Simulation summary

compound & space group & theory & result \\
\hline
Ta4Nb4Mo & I4/mmm & r²SCAN & shortest Ta–Mo distance 2.79 Å; shortest Nb–Nb distance 2.82 Å \\
InTi2F8 & Immm & r²SCAN+U & shortest Ti–F distance 1.79 Å; shortest In–F distance 2.85 Å \\
MgIr2Cu & C2/m, no. 12 & r²SCAN & shortest Ir–Cu distance 2.62 Å; shortest Mg–Ir distance 2.68 Å \\
Li5AlS4 & P21/m, no. 11 & r²SCAN & shortest Al–S distance 2.24 Å; shortest Li–S distance 2.38 Å \\
LaMgPt4Al2 & R-3m, no. 166 & r²SCAN & shortest Mg–Pt distance 2.57 Å; shortest Pt–Al distance 2.58 Å; shortest La–Pt distance 3.13 Å \\
NaCaBiF6 & P3, no. 143 & r²SCAN & shortest Na–F distance 2.31 Å; shortest Bi–F distance 2.36 Å; shortest Ca–F distance 2.37 Å \\
zinc nitride fluoride & I-42d, no. 122 & r²SCAN & shortest Zn–N distance 1.90 Å; shortest Zn–F distance 2.23 Å \\
Ba2Sn7 & R-3m, no. 166 & r²SCAN & shortest Sn–Sn distance 3.17 Å; shortest Ba–Sn distance 3.74 Å \\
NaFeO3 & R-3, no. 148 & r²SCAN+U & shortest Fe–O distance 1.85 Å; shortest Na–O distance 2.25 Å \\
Na2LaYF8 & I-4m2, no. 119 & r²SCAN & shortest Y–F distance 2.29 Å; shortest La–F distance 2.41 Å; shortest Na–F distance 2.43 Å \\
Ba2Ag2Au & C2/m & r²SCAN & shortest Ag–Ag distance 2.75 Å; shortest Ag–Au distance 2.81 Å; shortest Ba–Au distance 3.39 Å; shortest Ba–Ag distance 3.42 Å \\
Ag3(AsF6)F6 & P-1, no. 2 & r²SCAN & shortest As–F distance 1.72 Å; shortest Ag–F distance 1.92 Å \\
Y5Ga2Sn2 & Cmce & r²SCAN & shortest Ga–Ga distance 2.68 Å; shortest Y–Ga distance 3.09 Å; shortest Y–Sn distance 3.12 Å \\
baria & P63/mmc, no. 194 & r²SCAN & shortest Ba–O distance 2.75 Å \\
BaCu4TiO(PO4)4 & P4212, no. 90 & r²SCAN+U & shortest P–O distance 1.53 Å; shortest Ti–O distance 1.71 Å; shortest Cu–O distance 1.92 Å; shortest Ba–O distance 2.74 Å \\
Tl4Sn5S12 & P-1, no. 2 & r²SCAN+rVV10 & shortest Sn–S distance 2.38 Å; shortest Tl–S distance 3.00 Å \\
Y3Al3Si2 & Cmcm, no. 63 & r²SCAN & shortest Al–Si distance 2.43 Å; shortest Y–Si distance 2.97 Å \\
CuGeON & Pmc21, no. 26 & r²SCAN & shortest Ge–O distance 1.76 Å; shortest Ge–N distance 1.84 Å; shortest Cu–N distance 1.87 Å \\
Zr3TiAs2P2 & P3m1 & r²SCAN & shortest Ti–P distance 2.47 Å; shortest Zr–P distance 2.58 Å; shortest Ti–As distance 2.68 Å; shortest Zr–As distance 2.78 Å \\
PdGa2Sn & P21/m, no. 11 & r²SCAN & shortest Pd–Ga distance 2.61 Å; shortest Pd–Sn distance 2.73 Å \\
La3ScSe4 & Cmmm, no. 65 & r²SCAN+rVV10 & shortest Sc–Se distance 2.81 Å; shortest La–Se distance 2.97 Å \\
Mg6MnRh5 & Cmmm, no. 65 & r²SCAN & shortest Mg–Rh distance 2.62 Å; shortest Mg–Mn distance 2.76 Å \\
Ba2Au7Sb & P-4m2, no. 115 & r²SCAN & shortest Au–Au distance 2.67 Å; shortest Au–Sb distance 2.83 Å; shortest Ba–Au distance 3.44 Å \\
MnNiAl12 & Amm2, no. 38 & r²SCAN & shortest Mn–Al distance 2.45 Å; shortest Ni–Al distance 2.46 Å \\